Calculated properties

We ran r2SCAN+rVV10 on MoTa2Se2Te4 (space group P3m1) and found that its volume of the conventional unit cell is 233.0 Å³ and its number of atoms in the cell is 9. We ran MACE-MPA-0 (machine-learned potential) on AlTi2C MAX phase (space group P63/mmc) and found that its unit-cell volume is 110.8 Å³ and its number of atoms in the cell is 8. We ran PBE on α-SnTe and found that its unit cell volume (hexagonal axes, Z = 3) is 202.3 Å³. When Pu2MgRb2Se6 (space group C2/m) is calculated with r2SCAN+rVV10, the volume of the conventional unit cell is 700.3 Å³ and the number of formula units Z is 2. When hexagonal close-packed Ni is calculated with PBE, the conventional cell volume (2 atoms) is 21.82 Å³. When WSe6ICl6 (space group P-1) is calculated with r2SCAN+U+rVV10, the conventional cell volume is 389.1 Å³ and the number of atoms in the cell is 14. We ran PET-MAD-S 1.6 (machine-learned potential) on ZnAuLa2Si2 (space group P-6m2) and found that its cell volume (6 atoms) is 138.0 Å³ and its volume per atom is 23.01 Å³. We ran BLYP on Sn2AlCuO6 (space group R3) and found that its volume of the conventional unit cell (hexagonal axes) is 351.7 Å³ and its number of formula units Z is 3.